Simulation summary

Task: estimate the r2SCAN+rVV10 result for ZrCu4Ag (F-43m).
Answer: total spin moment 0.00 μB per formula unit

Q: What does r2SCAN give for ZrTa5C5 (Cm)?
A: The magnetic moment is 0.00 μB per formula unit.

Task: estimate the HSE06 result for Pb2Cl3F (Cc).
Answer: magnetic moment 0.00 μB per formula unit

Task: estimate the r2SCAN+U result for Ni5Al2O8 (Immm) (remark: the magnetic order is undecided).
Answer: magnetic moment per formula unit 2.00 μB

Q: What does r2SCAN give for Fe6Co5Ni (Cmmm) (remark: another spin order may be lower)?
A: The magnetic moment per formula unit is 28.03 μB.

Task: estimate the r2SCAN+rVV10 result for HgTeI (P21/c).
Answer: magnetic moment 0.00 μB per formula unit

Q: What does PBEsol give for CdCrTe2 (R3m) (remark: another spin order may be lower)?
A: The magnetic moment per formula unit is 4.0 μB.

Task: estimate the r2SCAN result for MgZr4N6 (C2/c).
Answer: magnetic moment per formula unit 0.00 μB

Task: estimate the r2SCAN result for eta-carbide-type Ti3Cu3O.
Answer: total spin moment 1.38 μB per formula unit

Task: estimate the HSE06 result for TiRhCoGa (I-4m2).
Answer: net magnetic moment 0.00 μB/formula unit

Task: estimate the r2SCAN+rVV10 result for Mg3O2(TeO3) (P-1).
Answer: net moment per formula unit 0.00 μB

Q: What does PBEsol give for MgOsSi (Pnma)?
A: The total magnetic moment is 0.00 μB per formula unit.

Task: estimate the r2SCAN result for ErFe3N4 (Amm2) (remark: 4f moments left out).
Answer: total magnetic moment per formula unit 0.00 μB

Q: What does r2SCAN give for ZnCr5N4 (Cmcm)?
A: The total spin moment is 0.00 μB/formula unit.

Task: estimate the r2SCAN result for AgTaS3 (C2/m).
Answer: net magnetic moment 0.00 μB per formula unit

Q: What does r2SCAN give for Li2Fe2OSe3 (Pc)?
A: The magnetic moment per formula unit is 0.00 μB.